Pd13Pt2Au18 [P1, triclinic], close pair; EAM (force field); interaction energy of the pair (negative for attraction) -0.078 eV
Mo15Si2Sb10 [Cm], close pair; r2SCAN+SOC (remark: doubtful: it includes the strain energy of another functional's geometry); interaction energy of the pair (negative for attraction) -0.076 eV
PdPt11Te6 [P1, triclinic], far pair; HSE06 (remark: doubtful: it includes the strain energy of another functional's geometry); interaction energy of the pair (negative for attraction) -0.005 eV
Ca2Hf2Ge2O9Cl [P1], far pair; r2SCAN (remark: doubtful: the cells may differ in a second way, such as a distortion that only some of them made, so their differences needn't come from the stated change); interaction energy of the pair (negative for attraction) -2.663 eV
LaMo11Ir4 [P1], middle pair; r2SCAN+SOC (remark: doubtful: it includes the strain energy of another functional's geometry); interaction energy of the pair (negative for attraction) -1.353 eV